DFT results

Crystal  Space group  Case  Theory  Remark  Result  experiment
SnPuRbSe3  P21/m  -  HSE  -  calculated minimum vertical gap between the valence and conduction bands 1.48 eV  -
CeLa2Cs3Te6  C2/m  -  r²SCAN+rVV10  -  calculated minimum vertical gap between the valence and conduction bands 1.06 eV; calculated band gap with SOC 1.00 eV  -
WRu2Si(312) surface  I4/mmm  -  r²SCAN  perhaps lowered by a distortion  γ_surf 1.5 J/m^2  -
SnTiS3  P21/m  -  r²SCAN+rVV10  -  bulk modulus 37 GPa  -
NbGe  P213  point defect N_i  r²SCAN  with a doubt in its output  N binding energy (one added atom) -0.20 eV  -
IrNiNaF6  P-31c  -  r²SCAN+U  -  energy above the convex hull 40 meV atom⁻¹; crystal density 5.54 g/cm³; spin-orbit-corrected formation energy per atom -2.159 eV per atom  -
PdBiCl6  C2/m  -  r²SCAN+rVV10  -  minimum Pd–Cl interatomic distance 2.31 Å; minimum Bi–Cl interatomic distance 2.72 Å  -
Ga3Cu3Te4Se2  C2  point defect Cu_Ga, Wyckoff 4c, x = 0.21, y = 0.99, z = 0.47, in the chemical potential limit that most favors the defect  r²SCAN+rVV10 with HSE06 band edges  -  defect formation energy at the valence band maximum (q = 0) 1.08 eV; defect formation energy at the valence band maximum (q = -1) 1.15 eV; defect formation energy at the valence band maximum (q = -2) 1.46 eV  -
Hf2RuRh  Fm-3m  Fe substituting for Rh, 1 in 8  r²SCAN  doubtful  near-Fermi-level density of states (DOS, window half-width ≈ 0.4 eV) 0.629 states/eV per atom; net spin magnetisation per cell 2.214 μB; largest on-site spin moment 1.886 μB  -
AuBa  Pm-3m  197Au Mössbauer spectrum  r²SCAN  -  Au quadrupole splitting 0.00 mm/s  -
orthorhombic GeS  Pnma  -  PET-MAD (a learned potential that was trained on r²SCAN), at its own relaxed structure and not DFT's  -  formation energy -0.2 eV per atom  formation enthalpy = -69 kJ/mol (orthorhombic)
Sn5PSe4  I4/mmm  -  r²SCAN+rVV10  -  Sn 5s partial density of states at the Fermi level per eV per Sn atom 0.13; Sn 5p partial density of states at the Fermi level per eV per Sn atom 0.14; P 3p partial density of states at the Fermi level per eV per P atom 0.52; Se 4p partial density of states at the Fermi level per eV per Se atom 0.17  -